crystal  space group  case  theory  remark  result
γ-Ge₃N₄  -  N self-interstitial (Nᵢ)  HSE06  further charges may be stable  transition level above valence band (+3/+1) 1.15 eV; transition level below conduction band (+3/+1) 2.29 eV; transition level above valence band (+1/0) 1.69 eV; transition level below conduction band (+1/0) 1.75 eV; transition level above valence band (0/-1) 2.20 eV; transition level below conduction band (0/-1) 1.24 eV
BaP₂F₁₂  P1, no. 1  -  r²SCAN  -  powder d 0.28 pm/V; largest d with pump and harmonic polarised alike 0.41 pm/V; Miller ratio 0.324 pm/V
PtNa₂S₂  Cmc2₁, no. 36  -  r²SCAN  -  highest phonon frequency 357 cm-1; highest longitudinal phonon frequency at gamma 357 cm-1; mean phonon frequency 185 cm-1; Debye temperature of the mean phonon frequency 355 K; widest phonon gap 28 cm-1; zero point energy 34.4 meV/atom
Al₈Fe₄Dy  I4/mmm, no. 139  -  r²SCAN  -  plasma frequency 3.94 eV; rms Fermi velocity 4.31 ×10⁵ m/s; resistivity times mean free path 15.5 ×10⁻¹⁶ Ω m²; lowest plasma frequency 3.03 eV; highest plasma frequency 4.33 eV; resistivity times mean free path along best axis 12.9 ×10⁻¹⁶ Ω m²
Mo₂Er₂C₃  C2/m, no. 12  (001) slab  r²SCAN  -  work function 4.26 eV
Rb5NaS2Te  P4/mmm  -  PBEsol  -  energy of formation -0.94 eV per atom
Mg8Pt2In  C2/m  -  r²SCAN  -  states at the Fermi level per eV per atom of its element (Pt 5d) 0.12; states at the Fermi level per eV per atom of its element (In 5s) 0.051; states at the Fermi level per eV per atom of its element (In 5p) 0.66
MgCaSiO₄  Pnma, no. 62  -  r²SCAN  -  quadrupole coupling size (Mg) 13.9 MHz; highest NQR line (Mg) 3.69 MHz; field gradient Vzz (Si) -0.60 ×10²¹ V/m²; field gradient's asymmetry (Si) 0.65
La₂GeMoO₈  I4̄, no. 82  (001) in-plane biaxial strain of +1.6%  revM06  -  calculated band gap 6.05 eV
Ru₂P/InP(001) interface  -  -  r2SCAN with HSE06 band edges  this method failed its lab check  electron barrier 0.45 eV; hole barrier 0.89 eV
HfTi4C5  I4/mmm  (110) surface, 8.7 Å film  HSE06  doubtful: it includes the strain energy of another functional's geometry  surface energy 1.75 J/m²
CuFe2InSe4  I-42m  at 300 K  r²SCAN  -  lattice thermal conductivity (a) 7.9 W/(m K); lattice thermal conductivity (b) 7.9 W/(m K); lattice thermal conductivity (c) 7.3 W/(m K)
Ba3Sr2Al5Sn  P-6m2  -  r²SCAN  -  mean Bader basin volume (Ba) 29.7 Å³; mean Bader basin volume (Sr) 24.9 Å³; mean Bader basin volume (Al) 28.7 Å³; mean Bader basin volume (Sn) 62.8 Å³
Ba2YGaTe5  Cmc21  -  r2SCAN+rVV10  -  mean on site force constant (Ba) 60 N/m; mean on site force constant (Y) 98 N/m; mean on site force constant (Ga) 106 N/m; mean on site force constant (Te) 78 N/m
Zn₂CoMn  I4/mmm, no. 139  -  r²SCAN  -  quadrupole coupling size (Co) 30.6 MHz; highest NQR line (Co) 6.56 MHz
Al₄ZnAg₃La₂  P4̄m2, no. 115  -  r²SCAN  -  absorption of a small sphere in water (400 to 700 nm) 21 μm²/μm³; absorption of a small sphere in water (700 to 1350 nm) 7.5 μm²/μm³
ScPdBaSe₃  P2₁/m, no. 11  -  r2SCAN+rVV10  -  unscreened plasma energy of free electrons 1.69 eV; least unscreened plasma energy over polarisations 0.90 eV; lowest plasmon 13.31 eV; sunlight absorbed by an opaque piece 73 %; daylight through a 10 nm film 60 %; width of hyperbolic range 0.33 eV
Zn₄Mn  C2/m, no. 12  -  r²SCAN  -  states at the Fermi level per eV per atom of its element (Mn 3d) 0.61; states at the Fermi level per eV per atom of its element (Zn 3d) 0.008
half-Heusler BiPdNd  -  -  r2SCAN and r2SCAN+rVV10  -  electronic permittivity 20.0; ionic permittivity 1.98; refractive index 4.47; birefringence 0.000; reflectance below the gap 0.402; electronic polarisability 16.1 Å³ per formula unit
LaFeSi2  Cmcm  -  r²SCAN  -  energy of formation -0.54 eV per atom
La₂Sr₂O₅  Cmce, no. 64  -  r²SCAN  -  hole mass (along b) 1.4 m_e; hole mass (along c) 1.7 m_e; hole mass (along a) 24 m_e
RuIrSr₄O₈  Cmmm, no. 65  -  HISS  doubtful  calculated band gap 0.76 eV
Sn₄PtPd₁₅  P4/mmm, no. 123  -  r²SCAN  -  plasma frequency 2.13 eV; rms Fermi velocity 2.84 ×10⁵ m/s; resistivity times mean free path 36.8 ×10⁻¹⁶ Ω m²; lowest plasma frequency 1.74 eV; highest plasma frequency 2.29 eV; resistivity times mean free path along best axis 32.2 ×10⁻¹⁶ Ω m²
monoclinic SrGa₄O₇(100) on cubic CrN(100)  -  -  r2SCAN+rVV10  -  work of separation 2.33 J/m²; shortest distance across 2.00 Å; interface dipole 0.21 eV